Computed values

At the PET-OMAD-S (machine-learned potential) level, NbRhGe (space group F-43m) shows a cell volume of 205.9 Å³ and a number of atoms in the cell of 12. According to MACE-MPA-0+D3(BJ) (machine-learned potential), Na₂LaBiTeS₃ (space group Pm, monoclinic) has a cell volume (8 atoms) of 207.9 Å³ and a volume per atom of 25.99 Å³. At the r²SCAN+SOC level, RuCuNb₂ (space group P4/mmm, tetragonal) shows a cell volume of 62.43 Å³ and a number of formula units Z of 1. At the HSE03+SOC level, Pb₄CdS₃Se₂ (space group R3m, rhombohedral) shows a cell volume (hexagonal axes, Z = 3) of 796.1 Å³ and a volume per atom of 26.54 Å³. According to HSE06 hybrid DFT, CrRhO3 (space group Pna21) has a cell volume (Z = 4) of 193.4 Å³ and a volume per atom of 9.670 Å³. According to r2SCAN meta-GGA, Sr₄PbSe₅ (space group I4/m, tetragonal) has a cell volume of 612.6 Å³ and a number of atoms in the cell of 20. According to DFT (PBEsol), Mg₄ZnS₂Te₂Se (space group Cm, monoclinic) has a cell volume of 525.5 Å³ and a number of atoms in the cell of 20. At the MACE-MPA-0 (machine-learned potential) level, ZrSiO₄ (space group F-43m, cubic) shows a cell volume of 579.2 Å³ and a number of formula units Z of 4. According to r2SCAN meta-GGA, BiGeF₇ (space group P2₁, monoclinic) has a cell volume (18 atoms) of 253.1 Å³. At the HSE12+SOC level, ScGe₂SbSe₂S₃ (space group Cm, monoclinic) shows a cell volume (Z = 2) of 444.9 Å³ and a volume per atom of 24.72 Å³. According to MACE-MPA-0 (machine-learned potential), BaMn₂F₆ (space group P-31m, trigonal) has a cell volume (Z = 1) of 159.2 Å³ and a volume per atom of 17.69 Å³. According to HSE06 hybrid DFT, Na₂MgZrSeS₃ (space group P1, triclinic) has a cell volume of 333.5 Å³ and a number of formula units Z of 2. According to MACE-MPA-0 (machine-learned potential), MnHg₂S₃ (space group I-4m2, tetragonal) has a cell volume (12 atoms) of 301.0 Å³ and a volume per atom of 25.08 Å³. According to DFT (PBEsol), NaSrSnNbO₆ (space group F-43m, cubic) has a cell volume of 513.8 Å³ and a number of atoms in the cell of 40. At the r²SCAN+D3 level, xenotime ErPO₄ shows a cell volume (Z = 4) of 276.7 Å³. At the SevenNet-l3i5 (machine-learned potential) level, Sr2ZrVS6 (space group P-3m1) shows a cell volume of 235.2 Å³ and a number of atoms in the cell of 10. According to HSE06 hybrid DFT, Hf₂V₃Mn (space group R-3m, rhombohedral) has a cell volume (hexagonal axes, 18 atoms) of 277.5 Å³. At the r2SCAN meta-GGA level, RaMg₂SeS₂ (space group Immm, orthorhombic) shows a cell volume (12 atoms) of 300.0 Å³ and a volume per atom of 25.00 Å³. According to DFT (PBE), rhombohedral BiFeO₃ (space group R3c, rhombohedral) (remark: not the ground state) has a cell volume (hexagonal axes, 30 atoms) of 372.8 Å³. At the SevenNet-0+D3(BJ) (machine-learned potential) level, Mg₂SiO₄ (space group Fd-3m, cubic) shows a cell volume (Z = 8) of 529.2 Å³. According to DFT (PBE), SnSi2O6 (space group C2) has a cell volume (18 atoms) of 267.9 Å³. At the r2SCAN meta-GGA level, L12 Cu3Au (space group Pm-3m) shows a cell volume of 52.24 Å³ and a number of atoms in the cell of 4. According to r2SCAN meta-GGA, LaMoN3 (space group R3c) has a cell volume (hexagonal axes) of 393.9 Å³ and a number of atoms in the cell of 30. According to WC, LaSi₂ (space group P4₁32, cubic) has a cell volume (12 atoms) of 260.3 Å³. According to DFT (PBEsol), MgZnIn (space group P-6m2, hexagonal) has a cell volume of 60.60 Å³, a number of formula units Z of 1 and a volume per atom of 20.20 Å³. At the r2SCAN meta-GGA level, Li₃Pt₃BeB (space group P-6, hexagonal) shows a cell volume of 96.16 Å³ and a number of formula units Z of 1. At the PET-OMAD-S (machine-learned potential) level, Ag₂CuAl₄ (space group Imm2, orthorhombic) shows a cell volume of 214.8 Å³, a number of formula units Z of 2 and a volume per atom of 15.34 Å³. According to DFT (PBEsol), Si₇Ge (space group Cm, monoclinic) has a cell volume of 325.3 Å³, a number of formula units Z of 2 and a volume per atom of 20.33 Å³. At the r2SCAN meta-GGA level, Rh₂Co₄AlGa₅ (space group I4/mmm, tetragonal) shows a cell volume of 294.0 Å³ and a number of formula units Z of 2. At the r²SCAN+SOC level, rock-salt ScS (space group Fm-3m) shows a cell volume (8 atoms) of 141.4 Å³ and a volume per atom of 17.67 Å³. At the EAM (force field) level, NiWMoAl (space group F-43m, cubic) shows a cell volume (Z = 4) of 247.2 Å³ and a volume per atom of 15.45 Å³. According to DFT (PBEsol), Pb3SSe2 (space group C2/c) has a cell volume (24 atoms) of 660.3 Å³ and a volume per atom of 27.51 Å³.